Computed values

[r2SCAN+rVV10] Co3Ta4Se12 [P-1]: electron mass within layers = 0.35 m_e, electron density of states mass = 1.0 m_e, effective density of conduction states at 300 K = 2.7e+19 per cm³, distance to the next conduction band of its spin = 0.29 eV, distance to the conduction bottom of the other spin = 0.01 eV, hole mass = 0.47 m_e